First-principles data

- CmAtO5 (space group C2/c): r2SCAN meta-GGA cell volume V 437.4 Å³, number of atoms in the cell 28, volume per atom 15.62 Å³
- trigonal SnSi5 (space group P3m1, no. 156): MACE-MPA-0 (machine-learned potential) unit cell volume (6 atoms) 136.9 Å³
- ZnAl4As4S (space group R3m): MACE-MPA-0+D3(BJ) (machine-learned potential) unit cell volume (hexagonal axes) 665.0 Å³, number of formula units Z 3, volume per atom 22.17 Å³
- orthorhombic Zr3WN6 (space group Cmc21, no. 36): PET-OMat-S (machine-learned potential) cell volume V (Z = 4) 505.5 Å³